DFT results

Within r²SCAN, ZrSbH (space group No. 187) is found to have a lightness in the CIE L*a*b* color space of 77, a CIELAB a* of 0.00, a CIELAB yellow-blue coordinate b* of 11 and a CIELAB chroma C* of 11.